Within DFT-LDA, Hf5ZrRh4Cu2 [I4/mmm] (remark: doubtful: it includes the strain energy of another functional's geometry) is found to have a formation energy referenced to the P4/mmm phases of Hf3Rh2Cu and Zr3Rh2Cu of 6.893 meV atom⁻¹.